Calculated properties

MoGaSi (Fdd2) by r2SCAN meta-GGA → volume of the unit cell (Z = 8) 342.2 Å³
FeGa (Pm-3m) by GAM → conventional cell volume 26.03 Å³, number of formula units Z 1
C₁₂H₁₀As₂Te₂ (P1) by r2SCAN+D3(BJ)-ATM+SOC → unit cell volume (Z = 1) 358.7 Å³
Hf2Ti3Ir (R-3m) by r2SCAN meta-GGA → cell volume V (hexagonal axes) 323.4 Å³, number of formula units Z 3
Cs₃MgMn₂Cl₉ (R3m) by r2SCAN+U+rVV10 → cell volume (hexagonal axes) 1222 Å³, number of formula units Z 3
Li2Hf3O7 (P21) by HSE06 hybrid DFT → cell volume (24 atoms) 277.4 Å³, volume per atom 11.56 Å³
Ba₃NP (Pm3̄m) by MACE-MPA-0 (machine-learned potential) → unit cell volume (5 atoms) 156.2 Å³
Mg₂Si₂PSbAs₂ (C2) by MACE-MPA-0 (machine-learned potential) → unit cell volume (16 atoms) 393.9 Å³
Ca₄BiSb₃O₁₄ (C2/m) by SevenNet-0 (machine-learned potential) → cell volume (Z = 2) 597.6 Å³
Sc₄PdNi₂Zn (R3̄m) by PET-OMat-S (machine-learned potential) → unit cell volume (hexagonal axes, Z = 3) 411.8 Å³
Gd₂Co₂SiGe₅ (Amm2) by DFT (PBEsol) → volume of the conventional unit cell 338.9 Å³, number of formula units Z 2
Zn2CuAs (Fm-3m) by SCAN → conventional cell volume 238.1 Å³, number of formula units Z 4, volume per atom 14.88 Å³
V₂GaB (P6₃/mmc) by PET-OMAD-S (machine-learned potential) → volume of the unit cell (8 atoms) 97.76 Å³
Cu₃Au₈Al₂ (Cmmm) by r2SCAN meta-GGA → volume of the unit cell 442.8 Å³, number of atoms in the cell 26
RbAgCaH₄ (I4mm) by PET-MAD-S 1.6 (machine-learned potential) → unit cell volume (Z = 2) 253.6 Å³
ScNbGe (P4/nmm) by r2SCAN meta-GGA → cell volume V 113.9 Å³, number of formula units Z 2, volume per atom 18.98 Å³